With r²SCAN+rVV10, we obtain for MnScAlSe4 (P3m1) a magnetic moment of 0.00 μB per formula unit.
Calculations on Ge<sub>3</sub>WN<sub>4</sub> (No. 26) with r2SCAN meta-GGA yield a magnetic moment of 0.00 μB per formula unit.